Computed values

[PBEsol] NbMoSi (Fmmm, no. 69): cell volume V = 361.2 Å³, number of atoms in the cell = 24, volume per atom = 15.05 Å³
[PET-OMAD-S (machine-learned potential)] PtSbSe (Pmn2_1, no. 31): cell volume V = 132.6 Å³, number of atoms in the cell = 6
[r²SCAN] rock-salt ZnTe (Fm-3m): cell volume = 187.3 Å³, number of formula units Z = 4
[HSE06] CaNiBr6 (R-3, no. 148): unit-cell volume (hexagonal axes) = 677.4 Å³, number of atoms in the cell = 24, volume per atom = 28.22 Å³
[r²SCAN+rVV10] C10H16ClN (P2_1, no. 4): unit cell volume = 535.9 Å³, number of atoms in the cell = 56, volume per atom = 9.570 Å³
[optB88-vdW] SrHOCl (P3m1, no. 156): unit cell volume = 72.27 Å³, number of atoms in the cell = 4
[PBE] CsB2F7 (Fmm2): cell volume (Z = 4) = 709.2 Å³
[r²SCAN] GePN3 (P2_1, no. 4): unit cell volume = 119.5 Å³, number of formula units Z = 2, volume per atom = 11.95 Å³